First-principles data

formula & symmetry & case & functional & total spin magnetic moment of the cell [μB] & maximum local spin moment [μB] \\
\hline
Ge5 N8 Si1 & Pm, no. 6 & neutral Ge vacancy (V$_{Ge}$) (site 3 of 5), 28-site supercell & mBJ & 4 & 0.624 \\